crystal  space group  system  functional  remark  surface electron affinity [eV]
PrMoO$_{4}$Br  P-1, no. 2  (100) facet, O termination above O and Br, from the bulk band edges  DFT (r2SCAN)  4f levels left out  5.06
KNa$_{2}$P$_{3}$O$_{9}$  P-1, no. 2  (001) facet, O termination above 2 O, from the bulk band edges  DFT (r2SCAN)  -  0.97
AgAlSeS  Cc  (11-1) surface, ending in S over Al, from the bulk band edges  DFT (r2SCAN)  -  4.11
AgCu$_{2}$TaS$_{4}$  P-42m, no. 111  (001) facet, a half-occupied layer of Ag termination above 2 S, from the bulk band edges  hybrid DFT (HSE06)  -  2.01
BaPdTe  P6$_{3}$/mmc, no. 194  (10-11) facet, a half-occupied layer of Ba termination above Pd, from the bulk band edges  r²SCAN+rVV10  -  2.03
RbSb$_{2}$(PO$_{4}$)(SO$_{4}$)$_{2}$  P-1, no. 2  (011) facet, Rb termination above O, from the bulk band edges  hybrid DFT (HSE06)  -  1.05
RbAlS2  Ama2  (110) surface, 7.8 Å film  N12  -  2.35
CuBSeS  I2$_{1}$2$_{1}$2$_{1}$, no. 24  (110) facet, Se termination above CuB, from the bulk band edges  hybrid DFT (HSE06)  -  3.10
Mg$_{2}$PbS$_{3}$  P-3m1, no. 164  (11-20) facet, slab thickness = 9.5 Å  HLE17  -  4.10
Zn2SeS  P-4m2  (001) surface, ending in half a plane of Zn over Se, from the bulk band edges  DFT (r2SCAN)  -  3.47
ScInS$_{2}$  P6$_{3}$/mmc, no. 194  (11-20) facet, slab thickness = 7.3 Å  DFT-PBEsol  -  3.25
CuTaO$_{3}$  C2/m, no. 12  (001) facet, a half-occupied layer of Cu termination above O, from the bulk band edges  hybrid DFT (HSE06)  -  3.29
NiAs-type magnesium telluride  -  (11-24) facet, MgTe termination above MgTe, from the bulk band edges  r²SCAN+rVV10  -  3.66
Y2ZnSe4  Fd-3m  (100) surface, ending in half a plane of Zn over Y2Se4, from the bulk band edges  r²SCAN+rVV10  -  5.18
RbCON$_{4}$H  P-1, no. 2  (001) facet, O termination above C, from the bulk band edges  hybrid DFT (HSE06)  -  0.91
Pt$_{3}$TeS$_{2}$Se$_{3}$  Cm, no. 8  nanosheet, 2-layer stack  DFT (LDA)  doubtful  4.55
CuCr$_{2}$O$_{4}$ (copper(II) chromite)  I4$_{1}$/amd, no. 141  (110) facet, a half-occupied layer of Cu termination above 2 O, from the bulk band edges  DFT (r2SCAN)  -  4.79
BaLaAgS3  Cmcm  (011) surface, ending in Ag over S, from the bulk band edges  r²SCAN+rVV10  -  3.59
RbKS  Pnma, no. 62  (001) facet, slab thickness = 9.4 Å  hybrid DFT (HSE06)  -  0.93
trigonal dichromium trisulfide  -  (10-10) facet, Cr$_{3}$S$_{4}$ termination above Cr$_{2}$S$_{4}$, from the bulk band edges  hybrid DFT (HSE06)  -  5.08
Hf2Pd2InBi  I-42d  (001) surface, ending in 2 Pd over Hf2InBi, from the bulk band edges  DFT (r2SCAN)  -  3.78
Ba$_{3}$InP$_{3}$  Pnma, no. 62  (100) facet, P termination above Ba, from the bulk band edges  r²SCAN+rVV10  -  2.03
LiMn$_{2}$O$_{4}$ (lithium manganate)  C2/m, no. 12  (110) facet, Mn termination above Li, from the bulk band edges  hybrid DFT (HSE06)  -  1.22
Mg$_{3}$N$_{2}$ (magnesium nitride)  R-3c, no. 167  (10-11) facet, Mg termination above N, Mg and N, from the bulk band edges  hybrid DFT (HSE06)  -  2.03
Zn$_{2}$SnGeN$_{4}$  I-4, no. 82  (001) facet, Zn (out of ZnSn) termination above 2 N, from the bulk band edges  hybrid DFT (HSE06)  -  3.16
MgZnS$_{2}$  Pna2$_{1}$, no. 33  (010) facet, MgZnS$_{2}$ termination above MgZnS$_{2}$, pattern: 1 of 2 that end so, from the bulk band edges  DFT (r2SCAN)  -  3.09
Ag$_{2}$HgSiS$_{4}$  Pmn2$_{1}$, no. 31  (010) facet, Ag$_{2}$S$_{2}$ termination above SiS, from the bulk band edges  DFT (r2SCAN)  -  4.58
Mg$_{2}$TaN$_{3}$  C2/c, no. 15  (110) facet, slab thickness = 5.0 Å  vdW-DF-C09  -  2.39
GeS$_{2}$ (germanium(IV) sulfide)  P4$_{2}$/nmc, no. 137  (001) facet, S termination above Ge, from the bulk band edges  r²SCAN+rVV10  -  4.45
Y$_{4}$Zr$_{3}$O$_{12}$  P-1, no. 2  (01-1) facet, 2 O termination above O, from the bulk band edges  DFT (r2SCAN)  -  1.98
Cd$_{8}$Te$_{7}$Se  F-43m, no. 216  (100) facet, a half-occupied layer of Cd termination above Te$_{3}$Se, from the bulk band edges  hybrid DFT (HSE06)  -  4.16
calcite-type ScBO3  R-3c  (01-12) surface, ending in half a plane of BO over O, from the bulk band edges  DFT (r2SCAN)  -  3.54